Simulation summary

ScZrRuAg (space group P4mm) by r2SCAN → 450 nm reflectance 45 %, 550 nm reflectance 47 %, 633 nm reflectance 49 %, 650 nm reflectance 50 %
MnTiN2 (space group I41/amd) by r2SCAN → 450 nm reflectance 28 %, 550 nm reflectance 33 %, 633 nm reflectance 48 %, 650 nm reflectance 49 %
Zr2Ru (space group Cmcm) by r2SCAN → 450 nm reflectance 55 %, 550 nm reflectance 58 %, 633 nm reflectance 60 %, 650 nm reflectance 60 %
ordered BaGe0.5Si0.5 (space group Amm2) by r2SCAN → 450 nm reflectance 44 %, 550 nm reflectance 42 %, 633 nm reflectance 38 %, 650 nm reflectance 37 %
Ca2Ir2Sn3 (space group C2/m) by r2SCAN → 450 nm reflectance 44 %, 550 nm reflectance 47 %, 633 nm reflectance 46 %, 650 nm reflectance 46 %
Y3Ni2Al9 (space group Immm) by r2SCAN → 450 nm reflectance 52 %, 550 nm reflectance 54 %, 633 nm reflectance 54 %, 650 nm reflectance 54 %
Pt3Zn7 (space group C2/m) by r2SCAN → 450 nm reflectance 50 %, 550 nm reflectance 58 %, 633 nm reflectance 71 %, 650 nm reflectance 73 %
CaPdAg2 (space group Cmcm) by r2SCAN → 450 nm reflectance 44 %, 550 nm reflectance 54 %, 633 nm reflectance 60 %, 650 nm reflectance 62 %
BaCu4Ga4 (space group I4/m) by r2SCAN → 450 nm reflectance 61 %, 550 nm reflectance 65 %, 633 nm reflectance 63 %, 650 nm reflectance 63 %
TaRuSi (space group P-62m) by r2SCAN → 450 nm reflectance 56 %, 550 nm reflectance 57 %, 633 nm reflectance 55 %, 650 nm reflectance 55 %
Pt3Sb (space group Cmmm) by r2SCAN → 450 nm reflectance 61 %, 550 nm reflectance 60 %, 633 nm reflectance 58 %, 650 nm reflectance 57 %
Zr5MoN6 (space group C2/m) by r2SCAN → 450 nm reflectance 67 %, 550 nm reflectance 72 %, 633 nm reflectance 73 %, 650 nm reflectance 74 %
LiRu2Ga3 (space group Cmmm) by r2SCAN → 450 nm reflectance 41 %, 550 nm reflectance 49 %, 633 nm reflectance 49 %, 650 nm reflectance 49 %
Y6Zn2Bi (space group Immm) by r2SCAN → 450 nm reflectance 46 %, 550 nm reflectance 50 %, 633 nm reflectance 52 %, 650 nm reflectance 53 %
PdGa3 (space group Pnma) by r2SCAN → 450 nm reflectance 65 %, 550 nm reflectance 69 %, 633 nm reflectance 68 %, 650 nm reflectance 68 %
BaPtAg (space group P-6m2) by r2SCAN → 450 nm reflectance 43 %, 550 nm reflectance 36 %, 633 nm reflectance 39 %, 650 nm reflectance 40 %
MgZr2Zn6 (space group P6/mmm) by r2SCAN → 450 nm reflectance 53 %, 550 nm reflectance 53 %, 633 nm reflectance 55 %, 650 nm reflectance 56 %
Ca2Rh2As (space group Fdd2) by r2SCAN → 450 nm reflectance 45 %, 550 nm reflectance 43 %, 633 nm reflectance 47 %, 650 nm reflectance 47 %
Sr2GaBi4 (space group I4/mmm) by r²SCAN+rVV10 → 450 nm reflectance 70 %, 550 nm reflectance 72 %, 633 nm reflectance 73 %, 650 nm reflectance 73 %
Ca3Ir4Ge4 (space group I-43m) by r2SCAN → 450 nm reflectance 34 %, 550 nm reflectance 37 %, 633 nm reflectance 38 %, 650 nm reflectance 39 %
Ba2PdAuBi2 (space group P-6m2) by r²SCAN+rVV10 → 450 nm reflectance 39 %, 550 nm reflectance 45 %, 633 nm reflectance 49 %, 650 nm reflectance 49 %
Nb3Ru2Au (space group P4/mmm) by r2SCAN → 450 nm reflectance 58 %, 550 nm reflectance 58 %, 633 nm reflectance 61 %, 650 nm reflectance 61 %
Ca2YInO (space group P4/mmm) by r2SCAN → 450 nm reflectance 48 %, 550 nm reflectance 46 %, 633 nm reflectance 45 %, 650 nm reflectance 45 %
Co2Pt (space group Immm) by r2SCAN → 450 nm reflectance 62 %, 550 nm reflectance 65 %, 633 nm reflectance 63 %, 650 nm reflectance 65 %